[r²SCAN] Pd6PtGe4 in P3m1, #156: density of states within about 0.4 eV of the Fermi level = 0.330 states/eV per atom
[MS2] Zr6NiInGa in P-6: density of states within about 0.4 eV of the Fermi level = 1.122 states/eV per atom
[HISS] Y2GaSnGe in P2_1/m, #11: density of states within about 0.4 eV of the Fermi level = 0.377 states/eV per atom
[PBEsol] Sn7Ga2O6 in C2/m: density of states within about 0.4 eV of the Fermi level = 0.225 states/eV per atom
[optB88-vdW] 4Hc-TaSe2 in P63mc, Sn substituting for Ta (site 1 of 2), 1 in 12: density of states within about 0.4 eV of the Fermi level = 0.647 states/eV per atom
[PBEsol] Ca4ZnCu5In2 in Amm2, #38: density of states within about 0.4 eV of the Fermi level = 0.457 states/eV per atom
[EV93] MnCu4ZnInGa in P4/mmm, #123, (1+1) SL: density of states within about 0.4 eV of the Fermi level = 0.349 states/eV per atom, spin polarisation near the Fermi level = -20.58 %, largest spin moment on one atom = 3.450 μB
[HSEsol] LaLuAg2Cu2Zn6 in Imm2, #44, +1.6% biaxial (010) strain at constant perpendicular cell length: density of states within about 0.4 eV of the Fermi level = 0.403 states/eV per atom, energy relative to the unstrained cell = 5.482 meV/atom, mean in-plane stress, positive in tension = 3.027 GPa
[HSE06] Ni3AuSb8 in R-3, #148: density of states within about 0.4 eV of the Fermi level = 0.286 states/eV per atom
[HSEsol] Ta2TiSi3C6 in P3m1, #156, +3% biaxial (11-20) strain at constant perpendicular cell length (remark: doubtful: the average over energy may be far from the value at the Fermi level itself, and can even change the other way): density of states within about 0.4 eV of the Fermi level = 0.248 states/eV per atom
[PBEsol] Ni2AgIn in P-3m1, #164, Mg substitutional on In (6-fold site), 1 in every 9 substituted: density of states within about 0.4 eV of the Fermi level = 0.865 states/eV per atom
[r²SCAN+rVV10] manganese selenide in P4/nmm, #129, In substitutional on Mn, 1 in every 16 substituted: density of states within about 0.4 eV of the Fermi level = 0.311 states/eV per atom, spin polarisation near the Fermi level = -18.22 %, net spin moment of the cell = 5.313 μB, largest spin moment on one atom = 4.116 μB
[HSE06] A15 Mo3Ge: density of states within about 0.4 eV of the Fermi level = 0.405 states/eV per atom
[rev-vdW-DF2] V3Ag2 in Fmmm, #69: density of states within about 0.4 eV of the Fermi level = 0.847 states/eV per atom
[HSE06] Pd4Au2Ag in P1, #1, neutral Au monovacancy (next to 3 Ag, 1 Au and 8 Pd), simulation box of 28 atoms: density of states within about 0.4 eV of the Fermi level = 0.678 states/eV per atom
[r²SCAN] LaNiIn in P31m, Co substituting for Ni (6-fold site), 1 in 9: density of states within about 0.4 eV of the Fermi level = 0.741 states/eV per atom